First-principles data

Calculations on rhombohedral perovskite potassium niobate with DFT (r2SCAN) yield a Pugh's ratio B/G of 3.02, a longitudinal elastic wave velocity (vl) of 6.25 km/s, a S-wave velocity VS of 2.99 km/s, a mean sound speed of 3.37 km/s, a Debye temperature TD of 426 K and a lower limit of lattice thermal conductivity of 1.2 W m-1 K-1.
With DFT (r2SCAN), we obtain for Ba2Pt9Sr in R-3m, #166 (remark: metallic, and in good metals electrons carry most of the heat) a Pugh's ratio B/G of 2.61, a longitudinal elastic wave velocity (vl) of 3.75 km/s, a S-wave velocity VS of 1.89 km/s, a mean sound speed of 2.12 km/s, a Debye temperature TD of 232 K and a lower limit of lattice thermal conductivity of 0.57 W m-1 K-1.
With DFT (r2SCAN), we obtain for CaFeMnP2 in I-4m2, #119 (remark: metallic, and in good metals electrons carry most of the heat) a Pugh's ratio B/G of 1.61, a longitudinal elastic wave velocity (vl) of 4.73 km/s, a S-wave velocity VS of 2.76 km/s, a mean sound speed of 3.06 km/s, a Debye temperature TD of 356 K and a lower limit of lattice thermal conductivity of 0.87 W m-1 K-1.
Calculations on CoHfNiSn in F-43m, #216 with DFT (r2SCAN) (remark: metallic, and in good metals electrons carry most of the heat) yield a Pugh's ratio B/G of 2.19, a longitudinal elastic wave velocity (vl) of 4.76 km/s, a S-wave velocity VS of 2.54 km/s, a mean sound speed of 2.83 km/s, a Debye temperature TD of 341 K and a lower limit of lattice thermal conductivity of 0.89 W m-1 K-1.
With DFT (r2SCAN), we obtain for Mg3CdS4 in P-43m a Pugh's ratio B/G of 2.99, a longitudinal elastic wave velocity (vl) of 5.57 km/s, a S-wave velocity VS of 2.68 km/s, a mean sound speed of 3.01 km/s, a Debye temperature TD of 314 K and a lower limit of lattice thermal conductivity of 0.74 W m-1 K-1.
Calculations on GeSi in P-6m2 with DFT (r2SCAN) yield a Pugh's ratio B/G of 1.34, a longitudinal elastic wave velocity (vl) of 6.55 km/s, a S-wave velocity VS of 4.00 km/s, a mean sound speed of 4.42 km/s, a Debye temperature TD of 475 K and a lower limit of lattice thermal conductivity of 1.1 W m-1 K-1.
Calculations on Co2HfGe in Fm-3m with DFT (r2SCAN) (remark: metallic, and in good metals electrons carry most of the heat) yield a Pugh's ratio B/G of 2.33, a longitudinal elastic wave velocity (vl) of 5.12 km/s, a S-wave velocity VS of 2.67 km/s, a mean sound speed of 2.99 km/s, a Debye temperature TD of 374 K and a lower limit of lattice thermal conductivity of 1.0 W m-1 K-1.
Calculations on Ba5AgIn4 in P4/mmm with DFT (r2SCAN) (remark: metallic, and in good metals electrons carry most of the heat) yield a Pugh's ratio B/G of 1.76, a longitudinal elastic wave velocity (vl) of 2.82 km/s, a S-wave velocity VS of 1.60 km/s, a mean sound speed of 1.78 km/s, a Debye temperature TD of 158 K and a lower limit of lattice thermal conductivity of 0.30 W m-1 K-1.